Computed values

Calculations on cubic Ge5C3 (P-43m) with PET-MAD-S 1.6 (machine-learned potential) yield a volume of the conventional unit cell (Z = 1) of 114.8 Å³.